r²SCAN gives CaZn3Al2 (space group Cmcm) a field gradient Vzz (Ca) of -0.95 ×10²¹ V/m², a field gradient's asymmetry (Ca) of 0.82, a quadrupole coupling size (Ca) of 0.938 MHz, a highest NQR line (Ca) of 0.186 MHz, a field gradient Vzz (Al) of 1.22 ×10²¹ V/m² and a field gradient's asymmetry (Al) of 0.53.
r2SCAN+rVV10 predicts that AlCa6Sb2 (space group P-62m) has a field gradient Vzz (Al) of -2.55 ×10²¹ V/m², a field gradient's asymmetry (Al) of 0.00, a quadrupole coupling size (Al) of 9.05 MHz, a highest NQR line (Al) of 2.71 MHz, a field gradient Vzz (Sb) of 5.21 ×10²¹ V/m² and a field gradient's asymmetry (Sb) of 0.00.
r²SCAN predicts that Au4Cu4Zn (space group I4/mmm) has a field gradient Vzz (Cu) of 1.86 ×10²¹ V/m², a field gradient's asymmetry (Cu) of 0.54, a quadrupole coupling size (Cu) of 9.88 MHz, a highest NQR line (Cu) of 5.17 MHz, a field gradient Vzz (Zn) of 3.56 ×10²¹ V/m² and a field gradient's asymmetry (Zn) of 0.00.
r²SCAN predicts that GaS3Sc (space group Pnma) has a field gradient Vzz (Sc) of 1.37 ×10²¹ V/m², a field gradient's asymmetry (Sc) of 0.20, a quadrupole coupling size (Sc) of 7.30 MHz, a highest NQR line (Sc) of 1.56 MHz, a field gradient Vzz (Ga) of 1.44 ×10²¹ V/m² and a field gradient's asymmetry (Ga) of 0.89.
r²SCAN predicts that Cr2LaO8Tl (space group P4/nnc) has a field gradient Vzz (Cr) of -1.42 ×10²¹ V/m², a field gradient's asymmetry (Cr) of 0.00, a quadrupole coupling size (Cr) of 5.17 MHz, a highest NQR line (Cr) of 2.58 MHz, a field gradient Vzz (O) of 3.53 ×10²¹ V/m² and a field gradient's asymmetry (O) of 0.43.
r2SCAN+rVV10 predicts that PRbSe6 (space group Pca21) has a field gradient Vzz (Rb) of -2.83 ×10²¹ V/m², a field gradient's asymmetry (Rb) of 0.68, a quadrupole coupling size (Rb) of 9.13 MHz, a highest NQR line (Rb) of 4.90 MHz, a field gradient Vzz (P) of -3.12 ×10²¹ V/m² and a field gradient's asymmetry (P) of 0.95.
r²SCAN predicts that B4CeIr4 (space group P42/n) has a field gradient Vzz (B) of 1.28 ×10²¹ V/m², a field gradient's asymmetry (B) of 0.70, a quadrupole coupling size (B) of 1.26 MHz and a highest NQR line (B) of 0.678 MHz.
r²SCAN predicts that ordered PdGe0.5Si0.5 (space group P21/m) has a field gradient Vzz (Ge) of -6.29 ×10²¹ V/m², a field gradient's asymmetry (Ge) of 0.34, a quadrupole coupling size (Ge) of 29.8 MHz, a highest NQR line (Ge) of 4.92 MHz, a field gradient Vzz (Si) of -2.51 ×10²¹ V/m² and a field gradient's asymmetry (Si) of 0.23.
r²SCAN predicts that C2CuTi4 (space group Cmcm) has a field gradient Vzz (Cu) of -4.04 ×10²¹ V/m², a field gradient's asymmetry (Cu) of 0.37, a quadrupole coupling size (Cu) of 21.5 MHz, a highest NQR line (Cu) of 11.0 MHz, a field gradient Vzz (C) of -0.27 ×10²¹ V/m² and a field gradient's asymmetry (C) of 0.60.
r²SCAN predicts that PtRhTiZn (space group I-4m2) has a field gradient Vzz (Zn) of -1.02 ×10²¹ V/m², a field gradient's asymmetry (Zn) of 0.00, a quadrupole coupling size (Zn) of 3.02 MHz and a highest NQR line (Zn) of 0.905 MHz.
r2SCAN+rVV10 predicts that Ba2Bi3Pd4Sb (space group P-4m2) has a field gradient Vzz (Ba) of 0.31 ×10²¹ V/m², a field gradient's asymmetry (Ba) of 0.91, a quadrupole coupling size (Ba) of 1.77 MHz, a highest NQR line (Ba) of 0.997 MHz, a field gradient Vzz (Sb) of -17.7 ×10²¹ V/m² and a field gradient's asymmetry (Sb) of 0.00.
r²SCAN gives AlNi3Ti2 (space group Cmmm) a field gradient Vzz (Ti) of 0.91 ×10²¹ V/m², a field gradient's asymmetry (Ti) of 0.35, a quadrupole coupling size (Ti) of 5.43 MHz, a highest NQR line (Ti) of 1.15 MHz, a field gradient Vzz (Al) of 2.03 ×10²¹ V/m² and a field gradient's asymmetry (Al) of 0.58.
r²SCAN gives Co9LaZr2 (space group R-3m) a field gradient Vzz (La) of 6.99 ×10²¹ V/m², a field gradient's asymmetry (La) of 0.00, a quadrupole coupling size (La) of 34.8 MHz, a highest NQR line (La) of 7.46 MHz, a field gradient Vzz (Zr) of 3.09 ×10²¹ V/m² and a field gradient's asymmetry (Zr) of 0.00.
r²SCAN predicts that As2FeLa (space group Pmma) has a field gradient Vzz (Fe) of -2.35 ×10²¹ V/m² and a field gradient's asymmetry (Fe) of 0.50.
r²SCAN gives B4Rh4Sm (space group P42/nmc) a field gradient Vzz (Rh) of -3.02 ×10²¹ V/m², a field gradient's asymmetry (Rh) of 0.62, a field gradient Vzz (B) of -0.41 ×10²¹ V/m², a field gradient's asymmetry (B) of 0.49, a quadrupole coupling size (B) of 0.404 MHz and a highest NQR line (B) of 0.210 MHz.
r²SCAN predicts that O15S2Sb6 (space group Ccc2) has a field gradient Vzz (S) of -2.72 ×10²¹ V/m², a field gradient's asymmetry (S) of 0.91, a quadrupole coupling size (S) of 4.57 MHz and a highest NQR line (S) of 2.58 MHz.